DFT results

Calculations on monoclinic AlNbO4 (space group C2/m) (element: H) with HSE06 yield an average binding energy of interstitial H of -0.21 eV, a volume increase of the H-filled structure relative to the unfilled host of 0.8 % and a calculated Eg after H filling of 5.13 eV.